Calculations on BiPtAlSe₄ (space group Pnma, orthorhombic) with PET-MAD, harmonic, on a structure that the potential relaxed and DFT didn't yield an edge ratio ν_high/ν_low of the lowest-lying vibrational band gap predicted by an ML potential (1 for a gapless spectrum) of 1.48, a zero-point energy from a machine-learned potential of 29.5 meV/atom and a vibrational contribution to the entropy at T = 298 K (ML potential) of 263.9 J/(mol K).
In the lab, CuGaO2 (R-3m) shows a standard entropy of 83.3 J/(mol K) (298 K). With r2SCAN+U, harmonic, we obtain for α-copper gallium oxide (CuGaO2) a ratio of upper to lower edge of the lowest phonon band gap (r2SCAN+U, 1 if no gap) of 1.1, a r2SCAN+U ZPE of 64.8 meV/atom and a vibrational entropy at 298 K (r2SCAN+U) of 82.4 J/(mol K).
With PBEsol+DMFT, we obtain for FeCo₂B (space group Pnma, orthorhombic) a Sommerfeld parameter γ of 47.12 mJ/(mol K²).
With PBEsol+DMFT, we obtain for Hf₃Ru₄Zn (space group R3̄m, rhombohedral) a Sommerfeld parameter γ of 10.080 mJ/(mol K²).
With DFT-r2SCAN, we obtain for Sc₅Mg₂Ni₂Cu (space group P4/mbm, tetragonal) an energy above hull (E_hull) of 15 meV/atom, a cohesive energy E_c of 3.94 eV atom⁻¹, a density of states at the Fermi level of 0.63 per eV per atom, an unrenormalised electronic heat capacity coefficient of 14.8 mJ/(mol K²) and a calculated density of 3.88 g/cm3.
Calculations on AlTiN₂ (space group P4/mmm, tetragonal) with DFT-r2SCAN yield a vibrational entropy at 50 K of 0.8 J/(mol K), a vibrational entropy at 100 K of 6.4 J/(mol K), a vibrational entropy at 200 K of 29.2 J/(mol K), a vibrational entropy at 298 K of 53.6 J/(mol K), a vibrational entropy at 600 K of 110.8 J/(mol K) and a vibrational entropy at 1000 K of 158.8 J/(mol K).
Calculations on Ti₂Ta₃Si₄ (space group P2₁/c, monoclinic) with DFT-r2SCAN yield an energy above hull (E_hull) of 23 meV/atom, a cohesive energy E_c of 6.46 eV atom⁻¹, a density of states at the Fermi level of 0.36 per eV per atom, an unrenormalised electronic heat capacity coefficient of 7.56 mJ/(mol K²), a calculated density of 8.89 g/cm3 and a SOC-corrected formation energy of -0.694 eV atom⁻¹.
Calculations on ordered In₀.₅Ga₀.₂₅Al₀.₂₅Sb (space group P4̄m2, tetragonal) with DFT-r2SCAN yield a lowest zone-center optical phonon frequency (negative if imaginary) of 40.01 cm-1, an isotropically averaged linear thermal expansion coefficient (TEC) at 300 K of 5.965 ppm/K, a Grüneisen γ(300 K) of 0.710, a C_p(300 K) of 47.66 J/(mol K) and a third-law entropy at 298.15 K of 78.66 J/(mol K).
Calculations on WCo₄Al₃ (space group I4/mmm, tetragonal) (on the lattice of WRu4Al3) with PBEsol+DMFT yield a Sommerfeld parameter γ of 70.520 mJ/(mol K²).
With DFT-r2SCAN, we obtain for Cu2Mg7O9 (space group P-1) a molar heat capacity at constant volume at 50 K of 18 J/(mol K), a molar heat capacity at constant volume at 100 K of 97 J/(mol K), a molar heat capacity at constant volume at 200 K of 259 J/(mol K), a molar heat capacity at constant volume at 298 K of 342 J/(mol K), a molar heat capacity at constant volume at 600 K of 418 J/(mol K) and a molar heat capacity at constant volume at 1000 K of 437 J/(mol K).
Calculations on ordered Mg₂Sn₀.₅Si₀.₅ (space group R3̄m, rhombohedral) with DFT-r2SCAN yield a vibrational entropy at 50 K of 6.6 J/(mol K), a vibrational entropy at 100 K of 25.2 J/(mol K), a vibrational entropy at 200 K of 62.1 J/(mol K), a vibrational entropy at 298 K of 88.5 J/(mol K), a vibrational entropy at 600 K of 138.6 J/(mol K) and a vibrational entropy at 1000 K of 176.4 J/(mol K).
Calculations on AuBiCo6In4 (space group P3m1) with PBEsol+DMFT yield a Sommerfeld parameter γ of 41.86 mJ/(mol K²).
Calculations on LiRh₄ZnGa₂ (space group P4/mmm, tetragonal) with PBEsol+DMFT yield a Sommerfeld parameter γ of 7.968 mJ/(mol K²).
Calculations on PdCr₂Te₆ (space group P3̄1m, trigonal) with r2SCAN+rVV10 yield an energy above hull (E_hull) of 26 meV/atom, a cohesive energy E_c of 3.34 eV atom⁻¹, a density of states at the Fermi level of 0.44 per eV per atom, an unrenormalised electronic heat capacity coefficient of 9.36 mJ/(mol K²), a calculated density of 7.00 g/cm3 and a SOC-corrected formation energy of -0.347 eV atom⁻¹.
With r2SCAN+rVV10, harmonic, at constant volume, we obtain for ScHf₃Zr₂CuTe₂ (space group Pnma, orthorhombic) a constant-volume heat capacity at 298 K (r2SCAN, harmonic approximation) of 215.1 J/(mol K).
Calculations on the compound Pt₃Al with DFT-r2SCAN yield a volume change on formation from the elements of -4.54 %, an enthalpy of formation from the elements of -284.4 kJ/mol and an energy relative to competing phases of -22.0 kJ/mol.
With DFT-r2SCAN, we obtain for Ca₂CuAl₇ (space group P4̄m2, tetragonal) an energy above hull (E_hull) of 50 meV/atom, a cohesive energy E_c of 3.56 eV atom⁻¹, a density of states at the Fermi level of 0.23 per eV per atom, an unrenormalised electronic heat capacity coefficient of 5.4 mJ/(mol K²) and a calculated density of 2.75 g/cm3.
With PBEsol+DMFT, we obtain for YRhPO (space group P4/nmm, tetragonal) a Sommerfeld parameter γ of 6.812 mJ/(mol K²).
With DFT-r2SCAN, we obtain for HfIrPtZn (space group F4̄3m, cubic) an energy above hull (E_hull) of 87 meV/atom, a cohesive energy E_c of 5.97 eV atom⁻¹, a density of states at the Fermi level of 0.51 per eV per atom, an unrenormalised electronic heat capacity coefficient of 4.84 mJ/(mol K²), a calculated density of 16.5 g/cm3 and a SOC-corrected formation energy of -0.794 eV atom⁻¹.
With DFT-PBEsol, we obtain for ordered In₀.₅Al₀.₅P₀.₂₅As₀.₇₅ (space group P4̄m2, tetragonal) a lowest zone-center optical phonon frequency (negative if imaginary) of 54.89 cm-1, an isotropically averaged linear thermal expansion coefficient (TEC) at 300 K of 4.402 ppm/K, a Grüneisen γ(300 K) of 0.576, a C_p(300 K) of 45.46 J/(mol K) and a third-law entropy at 298.15 K of 63.34 J/(mol K).
With r2SCAN+rVV10, we obtain for Pt₃Bi₄ (space group C2/m, monoclinic) an energy above hull (E_hull) of 25 meV/atom, a cohesive energy E_c of 4.33 eV atom⁻¹, a density of states at the Fermi level of 0.46 per eV per atom, an unrenormalised electronic heat capacity coefficient of 7.56 mJ/(mol K²), a calculated density of 13.74 g/cm3 and a SOC-corrected formation energy of -0.143 eV atom⁻¹.
Calculations on Ta3Co (space group Pm-3n) with DFT-r2SCAN yield an energy above hull (E_hull) of 95 meV/atom, a cohesive energy E_c of 7.19 eV atom⁻¹, a density of states at the Fermi level of 0.50 per eV per atom, an unrenormalised electronic heat capacity coefficient of 4.68 mJ/(mol K²), a calculated density of 15.45 g/cm3 and a SOC-corrected formation energy of -0.041 eV atom⁻¹.
With DFT-r2SCAN, we obtain for Pt4Cu3Ga2 (space group C2/m) an energy above hull (E_hull) of 47 meV/atom, a cohesive energy E_c of 4.87 eV atom⁻¹, a density of states at the Fermi level of 0.24 per eV per atom, an unrenormalised electronic heat capacity coefficient of 5.13 mJ/(mol K²), a calculated density of 14.91 g/cm3 and a SOC-corrected formation energy of -0.395 eV atom⁻¹.
With PBEsol+DMFT, we obtain for VTe₂ (vanadium ditelluride) (space group R3m, rhombohedral) (at 0.5 GPa) a Sommerfeld parameter γ of 17.979 mJ/(mol K²).
With DFT-r2SCAN, we obtain for SrAu₅ (space group P6/mmm, hexagonal) a vibrational entropy at 50 K of 69.0 J/(mol K), a vibrational entropy at 100 K of 148.2 J/(mol K), a vibrational entropy at 200 K of 243.6 J/(mol K), a vibrational entropy at 298 K of 302.4 J/(mol K), a vibrational entropy at 600 K of 405.6 J/(mol K) and a vibrational entropy at 1000 K of 481.8 J/(mol K).
Experiment gives HfZn2 (MgCu2 type, Fd-3m) a Sommerfeld coefficient of 19.8 mJ/(mol K²) (low-temperature heat capacity). With DFT-r2SCAN, we obtain for HfZn₂ (space group P6₃/mmc, hexagonal) an energy above hull (E_hull) of 0.0 meV/atom, a cohesive energy E_c of 3.39 eV atom⁻¹, a density of states at the Fermi level of 0.22 per eV per atom, an unrenormalised electronic heat capacity coefficient of 1.53 mJ/(mol K²), a calculated density of 10.34 g/cm3 and a SOC-corrected formation energy of -0.286 eV atom⁻¹.
Calculations on B20 rhodium silicide (RhSi) (space group P2₁3, cubic) with PET-OMAD-S (machine-learned potential) yield a lowest zone-center optical phonon frequency (negative if imaginary) of 94.08 cm-1, an isotropically averaged linear thermal expansion coefficient (TEC) at 300 K of 10.16 ppm/K, a Grüneisen γ(300 K) of 2.388, a C_p(300 K) of 45.64 J/(mol K) and a third-law entropy at 298.15 K of 52.50 J/(mol K).
With DFT-r2SCAN, we obtain for TlSb₄F₁₃ (space group I4̄, tetragonal) a molar heat capacity at constant volume at 50 K of 140 J/(mol K), a molar heat capacity at constant volume at 100 K of 245 J/(mol K), a molar heat capacity at constant volume at 200 K of 349 J/(mol K), a molar heat capacity at constant volume at 298 K of 392 J/(mol K), a molar heat capacity at constant volume at 600 K of 432 J/(mol K) and a molar heat capacity at constant volume at 1000 K of 443 J/(mol K).
Calculations on amorphous In₂O₃/Ga₂O₃-doped SnO₂ (17.8 mol% In₂O₃ and 4.9 mol% Ga₂O₃) with r2SCAN+rVV10 (remark: a learned potential made the glass) yield a vibrational entropy at 300 K of 2.42 k_B per atom and a zero point energy E_ZP of 67.0 meV/atom.
Calculations on ordered BaTe₀.₈Se₀.₂ (space group Immm, orthorhombic) with r2SCAN+rVV10 yield a vibrational entropy at 50 K of 19.6 J/(mol K), a vibrational entropy at 100 K of 46.2 J/(mol K), a vibrational entropy at 200 K of 78.4 J/(mol K), a vibrational entropy at 298 K of 98.0 J/(mol K), a vibrational entropy at 600 K of 132.6 J/(mol K) and a vibrational entropy at 1000 K of 158.0 J/(mol K).
Calculations on MgAgAu₂Zn (space group P2₁/m, monoclinic) with DFT-r2SCAN yield an energy above hull (E_hull) of 44 meV/atom, a cohesive energy E_c of 2.88 eV atom⁻¹, a density of states at the Fermi level of 0.24 per eV per atom, an unrenormalised electronic heat capacity coefficient of 2.80 mJ/(mol K²), a calculated density of 11.72 g/cm3 and a SOC-corrected formation energy of -0.309 eV atom⁻¹.
With DFT-r2SCAN, we obtain for YAu₅Al₂ (space group Immm, orthorhombic) an energy above hull (E_hull) of 101 meV/atom, a cohesive energy E_c of 4.07 eV atom⁻¹, a density of states at the Fermi level of 0.32 per eV per atom, an unrenormalised electronic heat capacity coefficient of 6.00 mJ/(mol K²), a calculated density of 12.25 g/cm3 and a SOC-corrected formation energy of -0.536 eV atom⁻¹.